Computed values

amorphous Zr39Ti35Si26 oxide
functional: r2SCAN+rVV10
remark: a learned potential made the glass
density ρ: 4.06 g/cm³

intermetallic Ba$_{3}$In$_{3}$Ga in C2/m
functional: r²SCAN
bulk modulus B$_{0}$: 27 GPa